First-principles data

When Sr$_{2}$(OH)$_{2}$IBr (Cm, monoclinic) is calculated with r2SCAN, the quadrupole coupling size (Br) is 15.4 MHz and the highest NQR line (Br) is 7.82 MHz.

We ran r2SCAN+rVV10 on C6H4INS2 (P212121) and found that its energy of formation is 0.11 eV per atom.

When Zr$_{2}$Ir$_{3}$Pt$_{3}$ (Pmmm, orthorhombic) is calculated with r2SCAN, the states at Fermi level with spin-orbit coupling is 0.52 per eV per atom and the cohesive energy with spin-orbit coupling is 6.65 eV/atom.

When Ca2ScMgO (P4/mmm) is calculated with r2SCAN, the energy of formation is -1.23 eV per atom.

When Na$_{3}$As (P6$_{3}$/mmc, hexagonal) is calculated with r2SCAN, the mean Bader charge (Na) is 0.77 e and the mean Bader charge (As) is -2.32 e.

When TlCuIF$_{2}$ (P2$_{1}$/m, monoclinic) is calculated with r2SCAN, the electron mass (along b) is 0.57 m_e, the electron mass (at 2° from a) is 1.7 m_e and the electron mass (at 2° from the normal to the ab plane) is 9.0 m_e.

We ran r2SCAN+rVV10 on ReAg8 (I4/mmm) (on the lattice of RePt8) and found that its net moment is 0.28 μB per atom.

We ran r2SCAN + spin-orbit coupling on ZnGa$_{2}$Te$_{3}$Se (P1, triclinic) and found that its undoped Seebeck coefficient (best conducting, 600 K) is -368 μV/K, its undoped Seebeck coefficient (best conducting, 900 K) is -279 μV/K, its undoped Seebeck coefficient (second, 600 K) is -390 μV/K, its undoped Seebeck coefficient (second, 900 K) is -252 μV/K, its undoped Seebeck coefficient (third, 600 K) is -588 μV/K and its undoped Seebeck coefficient (third, 900 K) is -392 μV/K.

When FePt$_{2}$Ga(100) (I4/mmm, tetragonal) (3.9 Å thick film) is calculated with PBEsol+SOC, the net moment is 0.88 μB per atom.

We ran PBEsol on bismuth substituting for lead ($\mathrm{Bi_{Pb}}$) (site 2 of 3) in Pb$_{3}$CdSnTe$_{5}$ (Cm, monoclinic) (1-in-9 replacement) and found that its substitution energy is 0.70 eV.

We ran r2SCAN+rVV10 and r2SCAN on Zn$_{4}$TeSe$_{3}$ (R3m, rhombohedral) (remark: signs depend on the cell's orientation) and found that its piezoelectric stress coefficient (e15) is 0.00 C/m², its piezoelectric stress coefficient (e22) is -0.01 C/m², its piezoelectric stress coefficient (e31) is 0.03 C/m² and its piezoelectric stress coefficient (e33) is 0.05 C/m².

We ran r2SCAN+rVV10 with HSE06 band edges on an interstitial hydrogen atom ($\mathrm{H_{i}}$) in MoSeS (P$\bar{6}$m2, hexagonal) (at the chemical potential limit most favorable to the defect) and found that its formation energy with Fermi level in mid gap is 1.24 eV.

When CuAuGe (I-4m2) is calculated with r2SCAN, the volume is 17.4 Å³ per atom.

When Rb2SeCl4 (I4/mmm) is calculated with r2SCAN+rVV10, the energy of formation is -1.51 eV per atom.

We ran r2SCAN + spin-orbit coupling on RbBiMnCl$_{6}$ (P$\bar{3}$1c, trigonal) and found that its magnetic anisotropy constant is 0.041 MJ/m³, its magnetic anisotropy energy is 0.073 meV per magnetic atom, its magnetic anisotropy field is 0.50 T, its magnetic hardness parameter is 1.11, its bound on the energy product is 8 kJ/m³ and its spin magnetisation is 0.21 T.

We ran r2SCAN+U+rVV10 on SrNi$_{2}$Te$_{3}$O$_{8}$Cl$_{2}$ (P2$_{1}$/c, monoclinic) and found that its net moment is 0.00 μB per atom.